{"compound": "Tl3Ba2PaO6", "space_group": "C2/m", "method": "r²SCAN", "unit cell volume (24 atoms) [Å³]": 487.2, "volume per atom [Å³]": 20.30}
{"compound": "Sc2Al3BN6", "space_group": "Cm", "method": "r²SCAN", "cell volume (Z = 2) [Å³]": 258.1, "volume per atom [Å³]": 10.76}
{"compound": "TiMoN", "space_group": "I-4m2", "method": "GGA-PBE", "volume of the conventional unit cell [Å³]": 144.8, "number of atoms in the cell": 12}
{"compound": "Ti₈SnGeN₄O₂", "space_group": "Imm2", "method": "GGA-PBEsol", "volume of the conventional unit cell [Å³]": 365.2, "number of formula units Z": 2}
{"compound": "half-Heusler YNiBi", "space_group": "F4̄3m", "method": "r²SCAN", "unit cell volume (12 atoms) [Å³]": 268.3}
{"compound": "Rb₃Ni₃PtO₈", "space_group": "R3̄c", "method": "r²SCAN+U", "volume of the unit cell (hexagonal axes) [Å³]": 1218, "number of formula units Z": 6}
{"compound": "ordered CdS₀.₈Te₀.₂", "space_group": "R3̄m", "method": "LDA", "unit cell volume (hexagonal axes, 30 atoms) [Å³]": 625.8}
{"compound": "Pb₄SnS₃Se₂", "space_group": "Imm2", "method": "GGA-PBEsol", "cell volume (Z = 2) [Å³]": 528.0}
{"compound": "AlP", "space_group": "P6₃/mmc", "method": "GGA-PBEsol", "cell volume (Z = 2) [Å³]": 77.66}
{"compound": "h-MgO", "method": "GGA-PBE", "volume of the unit cell (Z = 2) [Å³]": 45.32}
{"compound": "Pb₂HgSe₂Te", "space_group": "P3̄m1", "method": "PET-MAD-S 1.6 (machine-learned potential)", "volume of the unit cell (Z = 1) [Å³]": 175.4}
{"compound": "RbCuFeTe₂", "space_group": "I4̄m2", "method": "MACE-MPA-0 (machine-learned potential)", "remark": "not the ground state", "unit cell volume (10 atoms) [Å³]": 284.2}
{"compound": "LiTi₃O₄", "space_group": "I4/mmm", "method": "r²SCAN", "unit cell volume [Å³]": 147.0, "number of atoms in the cell": 16, "volume per atom [Å³]": 9.190}
{"compound": "V₂FeNi₉", "space_group": "Immm", "method": "N12", "volume of the conventional unit cell (24 atoms) [Å³]": 257.3}
{"compound": "HgIn₂Se₄", "space_group": "I4̄2m", "method": "r²SCAN", "conventional cell volume [Å³]": 407.8, "number of formula units Z": 2}
{"compound": "Ba2Au3Ga", "space_group": "Pmm2", "method": "HSE06", "conventional cell volume (6 atoms) [Å³]": 171.7, "volume per atom [Å³]": 28.61}
{"compound": "LaFe₂TiO₆", "space_group": "P3m1", "method": "GGA-PBE", "cell volume V (10 atoms) [Å³]": 116.7}
{"compound": "ZnBr₃", "space_group": "C2", "method": "HSE12", "volume of the conventional unit cell [Å³]": 585.0, "number of atoms in the cell": 16}
{"compound": "W₃Sn", "space_group": "Pm3̄n", "method": "PET-OMat-S (machine-learned potential)", "unit cell volume (8 atoms) [Å³]": 136.5}
{"compound": "Cu₃Ni₃Te₈", "space_group": "R3̄m", "method": "r²SCAN", "unit cell volume (hexagonal axes, Z = 3) [Å³]": 963.9, "volume per atom [Å³]": 22.95}
{"compound": "quartz (SiO₂)", "space_group": "P3₂21", "method": "Vashishta (force field)", "unit-cell volume [Å³]": 113.2, "number of formula units Z": 3}
{"compound": "KTl₃Br₆", "space_group": "P2₁/c", "method": "r²SCAN+rVV10", "unit-cell volume (20 atoms) [Å³]": 673.8, "volume per atom [Å³]": 33.69}
{"compound": "Y₄CAsS₂", "space_group": "I4/mmm", "method": "r²SCAN", "unit cell volume (Z = 2) [Å³]": 336.5}
{"compound": "Hf3TiMo2N6", "space_group": "P-62m", "method": "PET-MAD-S 1.6 (machine-learned potential)", "unit cell volume [Å³]": 126.3, "number of formula units Z": 1}
{"compound": "RhAsTe", "space_group": "P213", "method": "r²SCAN", "conventional cell volume [Å³]": 238.8, "number of formula units Z": 4}
{"compound": "SrPbZr2O6", "space_group": "Pmm2", "method": "GGA-PBE", "unit cell volume (Z = 1) [Å³]": 148.3}
{"compound": "VRh", "space_group": "P2/m", "method": "PET-OMat-S (machine-learned potential)", "unit cell volume (6 atoms) [Å³]": 82.09, "volume per atom [Å³]": 13.68}
{"compound": "NbP", "space_group": "I4₁md", "method": "GGA-PBE", "unit-cell volume [Å³]": 127.8, "number of atoms in the cell": 8}
{"compound": "BaIn4Bi2", "space_group": "C2/m", "method": "WC", "cell volume V [Å³]": 427.6, "number of atoms in the cell": 14}
{"compound": "Tl₃Te₄Br", "space_group": "P4/mmm", "method": "r²SCAN+rVV10", "unit-cell volume (Z = 1) [Å³]": 278.1, "volume per atom [Å³]": 34.76}
{"compound": "Li₄(BH₄)Cl₃", "space_group": "P6₃mc", "method": "r²SCAN", "unit cell volume [Å³]": 346.1, "number of formula units Z": 2}
{"compound": "(SF₃)(BF₄)", "space_group": "P3̄", "method": "HSE06+D3", "cell volume V [Å³]": 266.2, "number of atoms in the cell": 18}